Ba₂Au₄Ge₃As [P4̄m2] was studied in r²SCAN, where its mean net atomic charge of Ba from Bader analysis equals 1.33 e, its mean net atomic charge of Au from Bader analysis equals -0.70 e, its mean net atomic charge of Ge from Bader analysis equals 0.11 e and its mean net atomic charge of As from Bader analysis equals -0.21 e.
CuAlSn₂ [Imm2] was studied in r²SCAN, where its net spin moment equals 0.00 μB/atom.
Cs₂BaCu₂H₆ [C2/m] was studied in HSE, where its calculated smallest direct band-gap energy E_g,dir equals 2.40 eV and its calculated band gap with SOC equals 2.38 eV.
Within r²SCAN, HgInF₆ [P1̄] is found to have a hull distance of 77 meV per atom, an atomization energy per atom of 2.98 eV per atom, a ρ of 5.99 g/cm3 and a formation enthalpy with spin-orbit coupling of -1.966 eV per atom.
TbYCr₂O₈ [F222] was studied in r2SCAN+U, where its effective valence band density of states (300 K) equals 5.1e+20 per cm³, its valence-band separation E_v1 − E_v2 within the VBM spin channel equals 0.01 eV and its energy separation between the spin-up and spin-down valence-band maxima equals 2.10 eV.
Within r²SCAN, NbZn₁₃ [C2/m] is found to have an optical dielectric constant (real part, 633 nm) of -2.7 and an imaginary relative permittivity (2nk) at 633 nm of 33.
CaTcF₆ [R3̄] was studied in r²SCAN, where its cell volume per atom equals 16.0 Å^3/atom.
The (001) surface of MnIr2Te6 [C2/m] (ending in half a plane of Mn over Te) was studied in r²SCAN, where its surface energy γ equals 0.24 J/m2.
Within r²SCAN, HfNb₃Rh₁₂ [Im3̄m] is found to have a formation enthalpy of -0.64 eV per atom.
Sr₃Ru₂Ge₇ [Cmmm] was studied in r²SCAN, where its minimum ruthenium–germanium bond distance d_min equals 2.42 Å and its minimum strontium–germanium bond distance d_min equals 3.13 Å.
Within r²SCAN, W₆B₄C [Pbam] is found to have a formation enthalpy of -0.25 eV per atom.
Within r²SCAN, Ni2TiAl [Fm-3m] is found to have an occupation n_3d per Ni atom of 8.9, an occupied Ni 3d band centre relative to E_F of -2.42 eV, an occupation n_3d per Ti atom of 2.9, an occupied Ti 3d band centre relative to E_F of -2.61 eV, an occupation n_3p per Al atom of 2.7 and an occupied Al 3p band centre relative to E_F of -3.60 eV.
Within r²SCAN, melt-quenched amorphous AsSeS (atomic ratio As:Se:S = 45:38:17) (remark: a learned potential made the glass) is found to have a total dielectric constant (electronic + ionic) of 11.449.
CrRh6Ag [P4/mmm] was studied in SevenNet-l3i5 (machine-learned potential), where its cell volume per atom equals 14.5 Å^3/atom.
Within r²SCAN, Sr₂CuTe₂F₂ [P4̄m2] is found to have an unscreened Drude plasma frequency ħω_p of 2.23 eV, a minimum principal-axis bare plasma energy ħω_p,min of 0.20 eV, a lowest bulk plasmon energy of 1.54 eV, a width of the transparent region above the plasmon frequency of 0.68 eV, a solar absorptivity of the opaque material of 69 % and a visible light transmittance of a 10 nm film of 90 %.
BaIr [P63/mmc] was studied in r²SCAN, where its unscreened Drude plasma frequency ħω_p equals 5.04 eV, its minimum principal-axis bare plasma energy ħω_p,min equals 1.95 eV, its lowest bulk plasmon energy equals 8.81 eV, its plasmonic figure of merit −ε′/ε″ at 633 nm equals 0.30 and its solar absorptivity of the opaque material equals 53 %.
Within r²SCAN, La₂O₂Te [P6₃/mmc] (at 300 kelvin) is found to have a force from third-order IFCs as % of that from second-order IFCs at classical thermal displacements of 15, a four-phonon percentage of the total scattering rate of heat-carrying phonons of 5 and a wave-like tunneling share of κ_L in percent of 2.
Within r²SCAN, a-FeCoNbZr (atomic ratio Fe:Co:Nb:Zr = 65:17:13:5) (remark: a learned potential made the glass; some cells are partly ordered) is found to have a mass density of 7.98 g/cm3.
La2Ni4Sb3P [P-4m2] was studied in r²SCAN, where its absorptive part of the interband relative permittivity at 3 eV equals 10 and its absorptive part of the interband relative permittivity at 5 eV equals 8.0.
Ta₂Pt₃ [I4/mmm] was studied in r²SCAN, where its cell volume per atom equals 16.5 Å^3/atom.
Within r²SCAN, LaFe₃Al₉ [C2/m] is found to have a saturation magnetisation μ_0M_s of 0.29 T and a spin polarisation at the Fermi level of -21 %.
Ba₂Sr₃Si₇ [P6̄2m] was studied in r²SCAN, where its ω_p equals 2.28 eV, its root mean square (RMS) electron velocity on the Fermi surface equals 4.83 ×10⁵ m/s, its ρ_0λ product equals 47.3 ×10⁻¹⁶ Ω m², its minimum plasma frequency equals 0.79 eV, its maximum plasma energy ħω_p equals 3.79 eV and its ρ × λ (best axis) equals 17.6 ×10⁻¹⁶ Ω m².
MgTi₃N [Pm3̄m] was studied in r²SCAN, where its CIELAB lightness L* equals 79, its CIELAB a* (+ red, − green) equals -2, its CIELAB b* (+ yellow, − blue) equals 8 and its C* equals 9.
Within MS2, neutral v(Si) (site 1 of 7) in Si₇Ge₂Sn₅ [Cm] (42-atom supercell, referenced to the pure elements) (remark: doubtful: it includes the strain energy of another functional's geometry) is found to have a ΔE_f of 1.53 eV.